amorphous Al50Si50 oxynitride with 7% N
functional: r2SCAN+rVV10
remark: a learned potential made the glass
volumetric mass density: 2.74 g/cm³

LuPdSc (C2/m)
functional: r2SCAN
crystal density: 8.50 g/cm³
formation energy with respect to competing phases: 9 meV/atom
crystal binding energy relative to isolated atoms: 4.81 eV atom⁻¹
N(E_F): 0.57 per eV per atom

LiS4V2 (P-3m1), spin-unpolarized
functional: r2SCAN
crystal density: 3.50 g/cm³
crystal binding energy relative to isolated atoms: 4.37 eV atom⁻¹
N(E_F): 0.699 per eV per atom

melt-quenched amorphous Sb23Se16Te61
functional: r2SCAN+rVV10
remark: a learned potential made the glass
mass per unit volume: 5.725 g/cm³
elastic modulus (E): 20.131 GPa
mean coordination number ⟨r⟩: 2.473
average bond length: 2.824 Å
energy of formation from the elements: 0.008 eV atom⁻¹

Fe5NbO10 (P-1)
functional: r2SCAN+U
crystal density: 5.13 g/cm³
formation energy with respect to competing phases: 41 meV/atom

IrMg6 (Cmcm)
functional: PBEsol
crystal density: 3.99 g/cm³
formation energy with respect to competing phases: 34 meV/atom
N(E_F): 0.47 per eV per atom

S2V (R-3m)
functional: r2SCAN+rVV10
crystal density: 3.52 g/cm³

Ge6Ir8PbSi2Sr2Th (P4mm)
functional: r2SCAN
crystal density: 11.91 g/cm³
formation energy with respect to competing phases: 81 meV/atom
crystal binding energy relative to isolated atoms: 5.75 eV atom⁻¹
N(E_F): 0.34 per eV per atom

CaMgSe4Zn2 (Pm)
functional: HSE06
crystal density: 4.000 g/cm³
mean nearest-neighbor separation: 2.520 Å

a-Ti53Zr47
functional: r2SCAN
remark: a learned potential made the glass; some cells are partly ordered
volumetric mass density: 5.63 g/cm³

W2Sb (P4/nmm)
functional: r2SCAN
crystal density: 13.74 g/cm³
formation energy with respect to competing phases: 197 meV/atom
crystal binding energy relative to isolated atoms: 5.96 eV atom⁻¹
N(E_F): 0.32 per eV per atom

Ba7O17V4 (R-3m)
functional: r2SCAN
crystal density: 4.69 g/cm³
formation energy with respect to competing phases: 85 meV/atom
crystal binding energy relative to isolated atoms: 5.93 eV atom⁻¹

Cu3GaSn4Sr2 (P-4m2)
functional: r2SCAN
crystal density: 6.65 g/cm³

Ra3SiO (Pnma)
functional: r2SCAN+rVV10
crystal density: 7.16 g/cm³
formation energy with respect to competing phases: 19 meV/atom
crystal binding energy relative to isolated atoms: 3.79 eV atom⁻¹

a-B14Fe78Hf8
functional: r2SCAN
remark: a learned potential made the glass
mass per unit volume: 8.402 g/cm³
mean coordination number ⟨r⟩: 12.205
average bond length: 2.549 Å
energy of formation from the elements: 0.026 eV atom⁻¹

NbO2Rb (P63/mmc)
functional: r2SCAN
crystal density: 6.43 g/cm³
formation energy with respect to competing phases: 131 meV/atom
crystal binding energy relative to isolated atoms: 5.40 eV atom⁻¹

YZrSb (I4/mmm)
functional: PBEsol
crystal density: 6.86 g/cm³
formation energy with respect to competing phases: -18 meV/atom
N(E_F): 0.92 per eV per atom

melt-quenched amorphous HfO2-Sc2O3-ZrO2 (29.3 mol% ZrO2 and 22 mol% Sc2O3, balance HfO2)
functional: r2SCAN+rVV10
remark: a learned potential made the glass
mass per unit volume: 6.743 g/cm³
elastic modulus (E): 145.300 GPa
mean cation coordination number: 6.379
average bond length: 2.120 Å
energy of formation from the elements: -3.739 eV atom⁻¹

Ba3BeO4 (R-3c)
functional: r2SCAN
crystal density: 5.72 g/cm³
crystal binding energy relative to isolated atoms: 5.50 eV atom⁻¹

melt-quenched amorphous In0.2Te0.8
functional: r2SCAN+rVV10
mass per unit volume: 5.731 g/cm³
mean coordination number ⟨r⟩: 2.867
average bond length: 2.859 Å
energy of formation from the elements: -0.104 eV atom⁻¹

Sc3SiTe2 (C2/m)
functional: r2SCAN
crystal density: 4.84 g/cm³
formation energy with respect to competing phases: 3 meV/atom
crystal binding energy relative to isolated atoms: 4.75 eV atom⁻¹
N(E_F): 0.43 per eV per atom

BaFe2Sb2 (I4/mmm)
functional: PBEsol
remark: not the ground state
crystal density: 7.210 g/cm³
mean nearest-neighbor separation: 2.739 Å
a: 4.382 Å
c-axis lattice parameter: 11.81 Å
average nearest-neighbor distance at the 4-coordinate Fe site: 2.545 Å

Ga4MnRu3 (P4/mmm)
functional: PBEsol
crystal density: 9.975 g/cm³
mean nearest-neighbor separation: 2.562 Å
a: 2.994 Å
c-axis lattice parameter: 11.83 Å
average nearest-neighbor distance at the 8-coordinate Ru site: 2.580 Å

H12Rh6Y (R-3)
functional: r2SCAN
crystal density: 7.89 g/cm³
formation energy with respect to competing phases: 19 meV/atom
crystal binding energy relative to isolated atoms: 3.60 eV atom⁻¹
N(E_F): 0.19 per eV per atom

Au2P2Se3Te (P1)
functional: r2SCAN+D3(BJ)
crystal density: 6.928 g/cm³
mean nearest-neighbor separation: 2.262 Å
a: 5.816 Å
cell length b: 5.819 Å
c-axis lattice parameter: 6.359 Å
first-shell ⟨d⟩ at the Te site: 2.534 Å

Ge12HNi12 (Amm2), spin-unpolarized
functional: r2SCAN
crystal density: 7.84 g/cm³
crystal binding energy relative to isolated atoms: 4.38 eV atom⁻¹
N(E_F): 0.434 per eV per atom

Bi3Ir3TiZr2 (I-4m2)
functional: r2SCAN
crystal density: 12.18 g/cm³
formation energy with respect to competing phases: 34 meV/atom
crystal binding energy relative to isolated atoms: 5.62 eV atom⁻¹

amorphous Co79B8Zr8Si5
functional: r2SCAN
remark: a learned potential made the glass
mass per unit volume: 8.191 g/cm³
energy of formation from the elements: -0.029 eV atom⁻¹

AgPSn2 (R-3m)
functional: r2SCAN
crystal density: 6.99 g/cm³
formation energy with respect to competing phases: 125 meV/atom
crystal binding energy relative to isolated atoms: 3.10 eV atom⁻¹
N(E_F): 0.32 per eV per atom

KY2CuO4 (P-3m1)
functional: r2SCAN
crystal density: 4.57 g/cm³
formation energy with respect to competing phases: 28 meV/atom
crystal binding energy relative to isolated atoms: 5.84 eV atom⁻¹

Co6La12Zn (Im-3)
functional: r2SCAN
crystal density: 6.65 g/cm³

amorphous Ge27S59Se14
functional: r2SCAN+rVV10
remark: a learned potential made the glass
mass per unit volume: 2.897 g/cm³
elastic modulus (E): 12.646 GPa
mean coordination number ⟨r⟩: 2.543
average bond length: 2.242 Å
energy of formation from the elements: -0.208 eV atom⁻¹